DFT results

crystal & space group & method & formation enthalpy [eV atom⁻¹] \\
\hline
CsCaSb & P4/nmm & HSE & -0.9 \\